DFT results

Sr2Cu2Al in Immm, no. 71 / HSE / unit cell volume 257.8 Å³ / number of atoms in the cell 10